r2SCAN gives Sn$_{2}$Sr$_{5}$P$_{6}$ (No. 55) a cell volume of 705.1 Å³, a number of formula units Z of 2 and a volume per atom of 27.12 Å³.
PBE predicts that AgNbO3 (R-3) has a cell volume (hexagonal axes) of 421.6 Å³, a number of formula units Z of 6 and a volume per atom of 14.05 Å³.
BEEF-vdW predicts that NiLi2CuO4 (P2/m) has a cell volume (8 atoms) of 71.83 Å³.
HSE06 gives Bi$_{2}$Cs$_{3}$Br$_{9}$ (No. 164) a cell volume of 576.1 Å³ and a number of formula units Z of 1.
r2SCAN predicts that BiCaLi (No. 129) has a cell volume of 158.7 Å³ and a number of atoms in the cell of 6.
PBEsol predicts that AgCl (No. 194) has a cell volume (4 atoms) of 79.75 Å³ and a volume per atom of 19.94 Å³.
HSE06 gives Ba$_{2}$Si$_{5}$N$_{8}$ (No. 31) a cell volume (30 atoms) of 376.5 Å³.
EAM (force field) gives Pd$_{7}$Ta (No. 225) a cell volume (32 atoms) of 486.5 Å³.
r²SCAN+rVV10 predicts that VSbF8 (Imm2) has a cell volume (Z = 2) of 223.0 Å³.
PBEsol predicts that Hg$_{8}$AuAg$_{3}$Ti$_{4}$ (No. 139) has a cell volume of 600.7 Å³, a number of formula units Z of 2 and a volume per atom of 18.77 Å³.
BEEF-vdW gives Al$_{2}$NiRh (No. 225) a cell volume (16 atoms) of 208.7 Å³.
LDA gives GaAlO$_{3}$ (No. 161) a cell volume (hexagonal axes) of 266.9 Å³, a number of formula units Z of 6 and a volume per atom of 8.896 Å³.